Simulation summary

Crystal; Space group; Method; Highest linear electro-optical (Pockels) coefficient [pm/V]; Largest EO figure of merit n³r [pm/V]; Largest electro-optic n³r normalised to the permittivity along the field [pm/V]
CaAg2F8; I422; r2SCAN meta-GGA; 0.81; 3.79; 0.74
DyCuS2; Pnma; r2SCAN meta-GGA; 0.00; 0.00; 0.00
Te2SO7; Pmn2_1; r2SCAN and r2SCAN+rVV10; 11.4; 95.1; 6.81
MgZn4Se5; P3m1; r2SCAN meta-GGA; 1.91; 26.8; 3.01
LaBiO3; R3c; r2SCAN meta-GGA; 12.2; 139; 6.24
cristobalite-type BAsO4; -; r2SCAN meta-GGA; 2.30; 11.1; 2.03
BaCaMgP2; Cmc2_1; r2SCAN and r2SCAN+rVV10; 4.42; 89.0; 5.11
YBiO3; R3c; r2SCAN meta-GGA; 18.7; 201; 8.67